| crystal | space group | method | vibrational entropy (50 K) [J/(mol K)] | vibrational entropy (100 K) [J/(mol K)] | vibrational entropy (200 K) [J/(mol K)] | vibrational entropy (298 K) [J/(mol K)] | vibrational entropy (600 K) [J/(mol K)] | vibrational entropy (1000 K) [J/(mol K)] |
|---|---|---|---|---|---|---|---|---|
| tetragonal barium lanthanum manganese sulfide (BaLa2MnS5) | I4/mcm | DFT (r2SCAN) | 40.5 | 117.9 | 237.6 | 319.5 | 470.7 | 584.1 |
| Ba(NH3)(BH4)2 | Pnma | DFT (r2SCAN) | 21 | 61 | 136 | 195 | 332 | 464 |